{"compound": "P42/mnm TaO2(100) on Cmcm SnSe(111)", "method": "r2SCAN+rVV10 with HSE06 band edges", "remark": "this method failed a lab check: a barrier's change between two metals on one substrate", "φBn [eV]": -0.191, "φBp [eV]": 0.681}
{"compound": "Ca4Al2Si2O11", "space_group": "C2, monoclinic", "method": "DFT (r2SCAN)", "Raman shift Δν̃ of the most intense peak [cm-1]": 919, "area % of the strongest Raman peak": 32, "Raman scattering efficiency of the most intense mode [×10⁻⁹ per cm per sr]": 24, "Raman efficiency (total) [×10⁻⁹ per cm per sr]": 74, "average ion-clamped dielectric constant": 3.21}
{"compound": "ordered PbSi1.5Ge2.5", "space_group": "R3m, rhombohedral", "method": "MS2", "remark": "doubtful: it includes the strain energy of another functional's geometry", "heat of formation [eV atom⁻¹]": 0.3}
{"compound": "Co5Al", "space_group": "P-62m, hexagonal", "system": "+2% biaxial strain parallel to (0001), zero out-of-plane strain", "method": "DFT-LDA", "total magnetic moment per atom [μB/atom]": 1.1}